Compound & Space group & System & Functional & Result \\
\hline
Ta3Pd & Cmmm & - & DFT-PBEsol & electronic density of states near the Fermi level (within about 0.2 eV) 0.937 states/eV per atom; average Fermi velocity 4.098 10⁵ m/s; modulus of rigidity (Hill average) 66.00 GPa; Young's modulus E in the Hill approximation 179.6 GPa; Voigt-Reuss-Hill Poisson ratio ν$_{VRH}$ 0.360; polycrystalline longitudinal sound velocity 4.335 km s⁻¹ \\
C$_{4}$Br$_{4}$S$_{3}$ & P$\bar{1}$ & at p = 1 GPa & DFT (LDA) & harmonic average of the effective mass of holes over crystal directions 2.805 m_0 \\